First-principles data

We ran r2SCAN on ordered In<sub>0.75</sub>Al<sub>0.25</sub>N in Cm (at 600 K) and found that its frequency at 50% cumulative lattice thermal conductivity is 74 1/cm and its frequency at 90% cumulative lattice thermal conductivity is 145 1/cm.